First-principles data

Within r2SCAN meta-GGA, Ta2Ga5 (space group No. 127) is found to have a resistivity–mean free path product along the worst axis of 20.9 ×10⁻¹⁶ Ω m².